Simulation summary

We ran PET-OMat-S (machine-learned potential) on TaAu4 [I4/m] and found that its elastic tensor component C44 is 36.47 GPa, its Poisson's ratio (Hill) is 0.411, its aggregate compressional wave velocity V_P is 3.306 km s⁻¹, its speed of sound (shear waves, polycrystal) is 1.283 km s⁻¹ and its Debye temperature Θ_D from the average sound velocity is 166.3 K.